[PBEsol] ordered Mg0.5Zn0.5Se (R3m), (0001) biaxial strain, ε = -3%: lowest q = 0 optical phonon frequency ν_opt (minus sign if imaginary) = 47.31 cm-1, lattice thermal conductivity (κxx + κyy + κzz)/3 at 300 K = 11.49 W m-1 K-1, lattice contribution to the thermal conductivity normal to the c axis at 300 K = 11.77 W m-1 K-1, c-axis phonon thermal conductivity κph at T = 300 K = 10.93 W m-1 K-1, isotropic average of the lattice thermal conductivity tensor at 300 K in the absence of isotopic disorder = 12.02 W m-1 K-1
[PET-OMAD-S (machine-learned potential)] Cd2Zn3S2Se3 (R3m): heat of formation = -0.65 eV/atom
[r²SCAN+rVV10 and r²SCAN] Rb2C6O4Br2·2H2O (P2_1/c): centre of the most intense infrared absorption band = 1548 cm-1, integrated IR intensity (strongest peak) = 4424 km/mol, total intensity of the IR-active modes = 13452 km/mol, highest infrared-active longitudinal optical mode frequency = 3645 cm-1
[r²SCAN+rVV10] Fm-3m LaSe (100)/R-3m Sb (0001) interface: work of separation W_sep = 0.728 J/m², minimum interfacial distance = 3.26 Å, V_CPD = -1.99 eV
[r²SCAN with HSE06 band edges] BeSeO3·H2O (P212121), interstitial O, in the growth that favours it most (remark: further charges may be stable): defect formation enthalpy with the Fermi energy at midgap = 1.52 eV
[r²SCAN+rVV10] Br5RhSr4 (C2/m): energy spacing of the two uppermost valence bands = 0.28 eV
[HSE06] AlP (Iba2): theoretical direct band gap = 2.73 eV; vs measured: AlP (F-43m): smallest direct gap 3.56 eV (300 K)
[SCAN] CaHfSb2 (R-3m) (remark: doubtful: it includes the strain energy of another functional's geometry): heat of formation = -0.79 eV/atom